Calculated properties

Within HSE06, a substitutional In impurity at the Si site in non-crystalline SiO (atomic ratio Si:O = 33.3:66.7) (remark: this method failed its lab check; a learned potential made the glass; HSE06 spreads holes too much in silica; often metastable) is found to have a standard deviation over sites of the transition level above valence band (-1/-2) of 0.36 eV.
Ta on Y's site in amorphous Y2O3 was studied in HSE06 (remark: this method failed its lab check; a learned potential made the glass), where its standard deviation over sites of the transition level above valence band (+2/+1) equals 0.19 eV.
Within HSE06, a substitutional Nb impurity at the Ga site in non-crystalline GaO (atomic ratio Ga:O = 40:60) (remark: this method failed its lab check; a learned potential made the glass; often metastable) is found to have a standard deviation over sites of the transition level above valence band (+1/0) of 0.41 eV, a standard deviation over sites of the transition level above valence band (0/-1) of 0.24 eV and a standard deviation over sites of the transition level above valence band (+1/-1) of 0.21 eV.
Within HSE06, a substitutional W impurity at the Zr site in non-crystalline ZrO (atomic ratio Zr:O = 33.3:66.7) (remark: this method failed its lab check; a learned potential made the glass) is found to have a standard deviation over sites of the transition level above valence band (+2/+1) of 0.13 eV, a standard deviation over sites of the transition level above valence band (+1/0) of 0.17 eV and a standard deviation over sites of the transition level above valence band (0/-1) of 0.12 eV.
Within HSE06, a substitutional P impurity at the Al site in non-crystalline AlN (atomic ratio Al:N = 50:50) (remark: this method failed its lab check in oxides; a learned potential made the glass; the carrier often lies away from the defect) is found to have a standard deviation over sites of the transition level above valence band (0/-1) of 0.49 eV.
Interstitial Cl in non-crystalline Si3N4 was studied in HSE06 (remark: this method failed its lab check in oxides; a learned potential made the glass), where its standard deviation over sites of the transition level above valence band (+1/0) equals 0.88 eV, its standard deviation over sites of the transition level above valence band (0/-1) equals 0.33 eV and its standard deviation over sites of the transition level above valence band (+1/-1) equals 0.53 eV.